Calculated properties

1. monoclinic Ba2Y3Se6 (space group C2/m): r²SCAN+rVV10 ε_1 at 633 nm 4.5, Im(ε) at 633 nm 0.44
2. rhombohedral RhCu2Sn4 (space group R-3m): DFT-r2SCAN ε_1 at 633 nm -6.7, Im(ε) at 633 nm 24
3. alpha-Sc: DFT-r2SCAN ε_1 at 633 nm 1.4, Im(ε) at 633 nm 21
4. orthorhombic Pd3AgAu2 (space group Cmmm): DFT-r2SCAN ε_1 at 633 nm -6.7, Im(ε) at 633 nm 15
5. rhombohedral YAu3Al7 (space group R-3c): DFT-r2SCAN ε_1 at 633 nm 7.7, Im(ε) at 633 nm 33
6. monoclinic LaAsO (space group P2_1/m): DFT-r2SCAN ε_1 at 633 nm 5.4, Im(ε) at 633 nm 1.3
7. GdAg2 (space group I4/mmm): DFT-r2SCAN ε_1 at 633 nm -0.04, Im(ε) at 633 nm 18
8. LaZn3Ga3 (space group P21/m): DFT-r2SCAN ε_1 at 633 nm -4.1, Im(ε) at 633 nm 33
9. tetragonal ZnIn2Ga9 (space group P4/mmm): DFT-r2SCAN ε_1 at 633 nm -43, Im(ε) at 633 nm 27
10. hexagonal Lu3Ni8Al (space group P6_3/mmc): DFT-r2SCAN ε_1 at 633 nm -5.7, Im(ε) at 633 nm 22
11. SrMgZnSn2 (space group I-4m2): DFT-r2SCAN ε_1 at 633 nm 12, Im(ε) at 633 nm 24
12. orthorhombic La5In2Ge (space group Pbam): DFT-r2SCAN ε_1 at 633 nm -2.1, Im(ε) at 633 nm 21
13. rhombohedral Pt4Cu3 (space group R3): DFT-r2SCAN ε_1 at 633 nm -16, Im(ε) at 633 nm 24
14. TmMo6Se8 Chevrel phase: DFT-r2SCAN ε_1 at 633 nm 23, Im(ε) at 633 nm 10
15. orthorhombic PrOs2B2 (space group Fddd): DFT-r2SCAN ε_1 at 633 nm 5.7, Im(ε) at 633 nm 24
16. CaPd2P2 (space group P4/nmm): DFT-r2SCAN ε_1 at 633 nm -9.0, Im(ε) at 633 nm 10
17. tetragonal BaCu2GaGe (space group P4/nmm): DFT-r2SCAN ε_1 at 633 nm -7.9, Im(ε) at 633 nm 11
18. tetragonal Y3Sc2Mg (space group P4/mmm): DFT-r2SCAN ε_1 at 633 nm 0.93, Im(ε) at 633 nm 13
19. cubic AgInGaBi (space group F-43m): DFT-r2SCAN ε_1 at 633 nm -40, Im(ε) at 633 nm 46
20. tetragonal ZrPtGa5 (space group P4/mmm): DFT-r2SCAN ε_1 at 633 nm -2.8, Im(ε) at 633 nm 21
21. Pt2NiAl (space group Fm-3m): DFT-r2SCAN ε_1 at 633 nm 1.6, Im(ε) at 633 nm 11
22. tetragonal Fe2Co3 (space group I4/mmm): DFT-r2SCAN ε_1 at 633 nm -1.9, Im(ε) at 633 nm 16
23. Sr2Pt3Al5 (space group Ibam): DFT-r2SCAN ε_1 at 633 nm -7.1, Im(ε) at 633 nm 14
24. orthorhombic SrNi3B (space group Imma): DFT-r2SCAN ε_1 at 633 nm -5.7, Im(ε) at 633 nm 20